First-principles data

[r2SCAN+rVV10] Nb3Ir (Pm-3n): cohesive energy E_coh = 7.46 eV per atom
[r2SCAN] Tl₂Hg₃Se₄ (C2/c): cohesive energy E_coh = 2.08 eV per atom
[r2SCAN] Nb₂CAs MAX phase (P6₃/mmc): cohesive energy E_coh = 6.58 eV per atom